Simulation summary

Within r²SCAN+U, the (210) surface of CuBeAlO4 [Pnma] is found to have a surface energy of 1.72 J/m2.